Compound	Space group	expt.	Functional	Result
monoclinic manganese tetraboride	P21/c	-	DFT-LDA	C33 581 GPa; C44 257 GPa; C66 254 GPa
B2 thallium bromide	-	C44 = 7.57 GPa (cubic, single crystal, 298 K)	GGA-PBE	C33 35.8 GPa; C44 5.4 GPa; C66 5.4 GPa
AlB2-type vanadium diboride	-	-	revPBE+D3	C33 534 GPa; C44 270 GPa; C66 314 GPa
rhombohedral Sb2Te3	R-3m	-	vdW-DF3-opt2	C33 44.3 GPa; C44 30.8 GPa; C66 28.9 GPa
Li2ThN2	P-3m1	-	GGA-PBEsol	C33 181.7 GPa; C44 59.15 GPa; Poisson's ratio (Voigt–Reuss–Hill average) 0.272; isotropic aggregate VP 5.370 km s⁻¹; shear sound speed (polycrystalline) 3.007 km s⁻¹; Debye temperature from elastic constants 426.5 K
InB2P2As	P3m1	-	GGA-PBEsol	C33 241.5 GPa; C44 28.34 GPa; Poisson's ratio (Voigt–Reuss–Hill average) 0.305; empirical-model Hv 6.360 GPa; isotropic aggregate VP 5.650 km s⁻¹; shear sound speed (polycrystalline) 2.992 km s⁻¹
tetragonal Ti3Fe2Ga	P4/mmm	-	GGA-PBEsol	C33 197.2 GPa; C44 84.89 GPa; Poisson's ratio (Voigt–Reuss–Hill average) 0.316; isotropic aggregate VP 6.289 km s⁻¹; shear sound speed (polycrystalline) 3.263 km s⁻¹; Debye temperature from elastic constants 458.6 K
D019 WIr3	-	-	GGA-PBEsol	C33 742.3 GPa; C44 190.3 GPa; Poisson's ratio (Voigt–Reuss–Hill average) 0.263; isotropic aggregate VP 5.539 km s⁻¹; shear sound speed (polycrystalline) 3.141 km s⁻¹; Debye temperature from elastic constants 428.4 K